Simulation summary

Crystal & Space group & Method & Result \\
\hline
Ti5W4 & P-3m1 & PET-MAD-S 1.6 (machine-learned potential) & unit cell volume (Z = 1) 146.1 Å³; volume per atom 16.24 Å³ \\
Sr3TeO6 & P21/c & r2SCANh & unit-cell volume (Z = 2) 295.8 Å³; volume per atom 14.79 Å³ \\
Cs2PdS2 & Cmc21 & r2SCAN & volume of the unit cell 607.1 Å³; number of formula units Z 4 \\
tetragonal AgNiCo & #107 & EAM (force field) & unit cell volume (Z = 2) 80.24 Å³ \\